First-principles data

TaNi<sub>2</sub>Si<sub>2</sub> (I4/mmm); MACE-MPA-0 (machine-learned potential); unit cell volume: 127.4 Å³; number of formula units Z: 2